CaCo3As2 (space group C2/m); r2SCAN; volume: 16 A^3/atom
monoclinic SbB$_{2}$O$_{3}$F$_{3}$ (space group P2$_{1}$, #4); r²SCAN+rVV10; volume: 12 A^3/atom
Sr2MgPt (space group R3m); r²SCAN+rVV10; volume: 35 A^3/atom
monoclinic Zn$_{2}$ZrO$_{4}$ (space group Pc, #7); r2SCAN; volume: 12 A^3/atom
orthorhombic Mg$_{2}$GaSbN$_{4}$ (space group Pmn2$_{1}$, #31); HSE06; volume: 13 A^3/atom
tetragonal YZrIn$_{6}$ (space group P4/mmm, #123); r2SCAN; volume: 23 A^3/atom
trigonal WNiP$_{8}$ (space group P-31c, #163); r2SCAN; volume: 15 A^3/atom
orthorhombic AgPoBr$_{4}$ (space group Cccm, #66); r²SCAN+rVV10; volume: 32 A^3/atom
In2AlNAs2 (space group P-3m1); PBEsol; volume: 18 A^3/atom
alpha-scandium oxide hydroxide (space group Pnma, #62); r2SCAN; volume: 10 A^3/atom
trigonal WMo$_{3}$SSe$_{7}$ (space group P3m1, #156); r²SCAN+D3(BJ); volume: 20 A^3/atom
tetragonal CdGaAlSe$_{4}$ (space group I-4, #82); r²SCAN+rVV10; volume: 25 A^3/atom
Hf2RhAu (space group P4/mmm); r2SCAN; volume: 18 A^3/atom
rhombohedral K$_{3}$Cu$_{3}$Sb$_{2}$ (space group R-3m, #166); r2SCAN; volume: 28 A^3/atom
monoclinic GaAlB$_{2}$P$_{4}$ (space group Pm, #6), (100)-plane biaxial strain: -0.8%; MACE-MPA-0 (machine-learned potential); volume: 16 A^3/atom
rhombohedral La$_{2}$Pd$_{17}$ (space group R-3m, #166); r2SCAN; volume: 17 A^3/atom